DFT (r2SCAN) predicts that antiperovskite Co3SnC [Pm-3m] has a scattering efficiency of the strongest Raman line of 0 ×10⁻⁹ per cm per sr and a Raman scattering efficiency integrated over the whole spectrum of 0 ×10⁻⁹ per cm per sr.